compound  symmetry  system  method  remark  result
hexagonal Bi2Ge2Te5  P-3m1  (0001) surface  r²SCAN+rVV10  -  surface energy γ 0.15 J/m²
La2RhIr4B4  Fmmm  -  r2SCAN  -  ρλ figure of merit along the worst transport axis 49.1 ×10⁻¹⁶ Ω m²
Nb3B3C  Cmcm  dilute Au dopant  r2SCAN  it replaces Nb; with a chemical potential of -1.38 eV for the replaced atom  heat of solution ΔH_sol from the pure element 3.08 eV
a-SnZnWOx (Sn:Zn:W = 52:40:8)  -  -  r²SCAN+rVV10  a learned potential made the glass  material density 6.431 g cm⁻³; modulus of elasticity 118.849 GPa; average cation coordination number 5.276; average bond length 2.027 Å; energy of formation -1.761 eV/atom
Mn3Co4Ge  I4/mmm  -  r2SCAN  -  site magnetic moment (max.) 3.09 Bohr magnetons; spontaneous magnetization 1.652 T; absolute spin polarisation at the Fermi level 91 %; E(lowest non-FM order) − E(FM) 105 meV per magnetic atom
LaInO  P4/nmm  -  r²SCAN+rVV10  -  volume 23.5 Å³ per atom
Ca3Ga2P4  Pnnm  -  r2SCAN  -  mean longitudinal optical phonon energy 37 meV
CrSn6Ge6Te13  P1  (001) surface plane  r2SCAN  perhaps lowered by a distortion  surface energy γ 0.26 J/m²
YThAsO2  C2/m  -  HSE06  -  calculated E_g^dir 1.59 eV
Rb3KPo2  P-4m2  -  r²SCAN shifted to the HSE06 gap with spin–orbit coupling  -  calculated onset energy in excess of the band gap E_g 0.18 eV; direct optical absorption onset E_onset at 10 μm⁻¹ 2.82 eV; α_dir(589 nm) 4.6 per μm; ideal solar conversion efficiency of a 0.5 micron thick PV cell without phonon-assisted absorption 23.8 %
Y5Co2O12  P1  -  r²SCAN+U  -  magnetization M 0.00 μB/atom
LaRh3B  Pm-3m  -  r2SCAN  -  average Bader volume per La atom 18.1 Å3; average Bader volume per Rh atom 17.3 Å3; average Bader volume per B atom 7.2 Å3